Calculated properties

alpha-germanium(IV) nitride, phosphorus dopant on a nitrogen site (P_N), Wyckoff 6c, x = 0.0, y = 0.68, z = 0.04 by r²SCAN with HSE06 band edges (remark: further charges may be stable) → zero phonon line (electron capture at charge +2) 3.07 eV, relaxation energy (electron capture at charge +2) 2.04 eV, mean phonon energy (electron capture at charge +2) 36 meV, lower bound on the Huang Rhys factor (electron capture at charge +2) 56.9, classical barrier to nonradiative capture (electron capture at charge +2) 0.13 eV, emission peak if radiative (electron capture at charge +2) 1.04 eV
triclinic ordered Hf0.25Zr0.75O2 (P1, triclinic), oxygen self-interstitial (O_i) by r²SCAN with HSE06 band edges → zero phonon line (electron capture at charge 0) 2.97 eV, classical barrier to nonradiative capture (electron capture at charge 0) 0.00 eV
cubic Sr2CoTaO6 (Fm-3m, cubic), titanium dopant on a tantalum site (Ti_Ta) by r²SCAN with HSE06 band edges (remark: further charges may be stable) → zero phonon line (electron capture at charge 0) 3.40 eV, relaxation energy (electron capture at charge 0) 0.49 eV, mean phonon energy (electron capture at charge 0) 79 meV, lower bound on the Huang Rhys factor (electron capture at charge 0) 6.1, classical barrier to nonradiative capture (electron capture at charge 0) 4.38 eV, emission peak if radiative (electron capture at charge 0) 2.92 eV
LiTiF5 (C2/c), Nb on Ti's site by r²SCAN with HSE06 band edges (remark: further charges may be stable) → zero phonon line (hole capture at charge 0) 5.12 eV, relaxation energy (hole capture at charge 0) 1.37 eV, mean phonon energy (hole capture at charge 0) 74 meV, lower bound on the Huang Rhys factor (hole capture at charge 0) 18.6, emission peak if radiative (hole capture at charge 0) 3.75 eV
triclinic RuMo2Se4 (P-1, triclinic), vacancy on the molybdenum sublattice (V_Mo), on the 2i (0.26, 0.46, 0.59) site by r²SCAN with HSE06 band edges (remark: further charges may be stable) → zero phonon line (hole capture at charge -2) 0.55 eV, relaxation energy (hole capture at charge -2) 0.09 eV, mean phonon energy (hole capture at charge -2) 21 meV, lower bound on the Huang Rhys factor (hole capture at charge -2) 4.2, classical barrier to nonradiative capture (hole capture at charge -2) 0.61 eV, emission peak if radiative (hole capture at charge -2) 0.46 eV
Rb2AgNbS4 (Fddd), interstitial S by r²SCAN+rVV10 with HSE06 band edges (remark: further charges may be stable) → zero phonon line (electron capture at charge +1) 2.77 eV, relaxation energy (electron capture at charge +1) 0.35 eV, mean phonon energy (electron capture at charge +1) 31 meV, lower bound on the Huang Rhys factor (electron capture at charge +1) 11.0, classical barrier to nonradiative capture (electron capture at charge +1) 4.23 eV, emission peak if radiative (electron capture at charge +1) 2.42 eV
2H-MoS2 (P63/mmc), Al on Mo's site by r²SCAN+rVV10 with HSE06 band edges (remark: further charges may be stable) → zero phonon line (electron capture at charge 0) 1.05 eV, relaxation energy (electron capture at charge 0) 0.04 eV, emission peak if radiative (electron capture at charge 0) 1.01 eV, emission width at 300 K (electron capture at charge 0) 0.10 eV
orthorhombic yttrium scandate (Ibca, orthorhombic), chlorine dopant on an oxygen site (Cl_O), crystallographic site 16f, atomic coordinates (0.12, 0.11, 0.16) by HSE06 hybrid DFT → zero phonon line (hole capture at charge 0) 4.84 eV, relaxation energy (hole capture at charge 0) 1.10 eV, mean phonon energy (hole capture at charge 0) 57 meV, lower bound on the Huang Rhys factor (hole capture at charge 0) 19.4, classical barrier to nonradiative capture (hole capture at charge 0) 3.17 eV, emission peak if radiative (hole capture at charge 0) 3.74 eV